First-principles data

Q: What does r²SCANh give for Cr1 F6 Na4 in No. 123?
A: The unit cell volume (11 atoms) is 182.4 Å³.

Q: What does AM05 give for Al3 In1 N2 P2 in No. 156?
A: The unit cell volume (8 atoms) is 128.4 Å³.

Q: What does SevenNet-0 (machine-learned potential) give for As2Pb2O7 in Fd-3m?
A: The unit cell volume is 1148 Å³ and the number of atoms in the cell is 88.

Q: What does GFN1-xTB (tight binding) give for SnSi2 in P3m1?
A: The unit cell volume is 151.2 Å³, the number of formula units Z is 2 and the volume per atom is 25.20 Å³.

Task: estimate the DFT-PBEsol result for C3 Ga1 Hf4 in No. 194.
Answer: unit cell volume (Z = 2) 225.4 Å³

Task: estimate the DFT-PBEsol result for Ge2 Ir1 Pd1 in No. 4.
Answer: unit cell volume 118.5 Å³, number of atoms in the cell 8 and volume per atom 14.81 Å³

Q: What does DFT (r2SCAN) give for L21 TiNi₂Ga?
A: The unit cell volume (16 atoms) is 198.6 Å³.

Q: What does MACE-MPA-0 (machine-learned potential) give for S1 Sc1 Se1 in No. 4?
A: The unit cell volume (6 atoms) is 126.4 Å³.

Q: What does DFT (LDA) give for LiAgAlInS4 in I-4?
A: The unit cell volume (Z = 2) is 331.8 Å³.

Q: What does optB88-vdW give for Bi2 Br1 I1 S2 in No. 25 (remark: doubtful: it relaxed to a cell whose proportions differ from the given one's by over 8%)?
A: The unit cell volume is 200.1 Å³ and the number of formula units Z is 1.

Task: estimate the SevenNet-0 (machine-learned potential) result for Ba3CuN2O in P4/mmm.
Answer: unit cell volume (7 atoms) 156.1 Å³

Task: estimate the DFT (r2SCAN) result for VMn2Ru3 in P4/mmm.
Answer: unit cell volume 81.00 Å³ and number of formula units Z 1

Q: What does PET-OMAD-S (machine-learned potential) give for As2 In7 P5 in No. 119?
A: The unit cell volume is 733.2 Å³, the number of formula units Z is 2 and the volume per atom is 26.18 Å³.

Q: What does DFT (r2SCAN) give for Al1 Na1 Te4 Zn2 in No. 82?
A: The unit cell volume is 499.2 Å³ and the number of atoms in the cell is 16.

Q: What does r²SCAN+rVV10 give for rocksalt AgCl in No. 225?
A: The unit cell volume is 166.4 Å³ and the number of atoms in the cell is 8.

Q: What does rVV10 give for C5 Os1 Se5 in No. 15?
A: The unit cell volume (Z = 4) is 1112 Å³.